1. HfPd3 [Pm-3m]: r2SCAN Drude plasma frequency 2.59 eV, rms electron group velocity at E_F 5.68 ×10⁵ m/s, bulk resistivity × electron mean free path 51.0 ×10⁻¹⁶ Ω m²
2. Co9HfSc2 [R-3m]: r2SCAN Drude plasma frequency 3.15 eV, rms electron group velocity at E_F 2.11 ×10⁵ m/s, bulk resistivity × electron mean free path 14.3 ×10⁻¹⁶ Ω m², minimum plasma frequency 2.94 eV, maximum plasma frequency 3.52 eV, resistivity–mean free path product along the best axis 13.5 ×10⁻¹⁶ Ω m²
3. Ga3Ti2 [Fdd2]: r2SCAN Drude plasma frequency 3.18 eV, rms electron group velocity at E_F 3.50 ×10⁵ m/s, bulk resistivity × electron mean free path 18.1 ×10⁻¹⁶ Ω m², minimum plasma frequency 2.59 eV, maximum plasma frequency 3.82 eV, resistivity–mean free path product along the best axis 13.1 ×10⁻¹⁶ Ω m²
4. Y2Ni6B [R-3m]: r2SCAN Drude plasma frequency 2.92 eV, rms electron group velocity at E_F 3.48 ×10⁵ m/s, bulk resistivity × electron mean free path 21.5 ×10⁻¹⁶ Ω m², minimum plasma frequency 2.67 eV, maximum plasma frequency 3.37 eV, resistivity–mean free path product along the best axis 17.0 ×10⁻¹⁶ Ω m²
5. GaCr4W [F-43m]: r2SCAN Drude plasma frequency 4.65 eV, rms electron group velocity at E_F 4.40 ×10⁵ m/s, bulk resistivity × electron mean free path 10.2 ×10⁻¹⁶ Ω m²
6. Mo3Hf3AsP2 [P-62m]: r2SCAN Drude plasma frequency 2.32 eV, rms electron group velocity at E_F 2.92 ×10⁵ m/s, bulk resistivity × electron mean free path 29.6 ×10⁻¹⁶ Ω m², minimum plasma frequency 1.90 eV, maximum plasma frequency 3.00 eV, resistivity–mean free path product along the best axis 18.0 ×10⁻¹⁶ Ω m²
7. Pt2Ca2Ge [C2/c]: r2SCAN Drude plasma frequency 3.54 eV, rms electron group velocity at E_F 4.68 ×10⁵ m/s, bulk resistivity × electron mean free path 19.9 ×10⁻¹⁶ Ω m², minimum plasma frequency 2.34 eV, maximum plasma frequency 5.15 eV, resistivity–mean free path product along the best axis 10.3 ×10⁻¹⁶ Ω m²
8. Au4Zn2AlSn [R-3m]: r2SCAN Drude plasma frequency 8.01 eV, rms electron group velocity at E_F 11.9 ×10⁵ m/s, bulk resistivity × electron mean free path 9.49 ×10⁻¹⁶ Ω m², minimum plasma frequency 7.87 eV, maximum plasma frequency 8.28 eV, resistivity–mean free path product along the best axis 9.03 ×10⁻¹⁶ Ω m²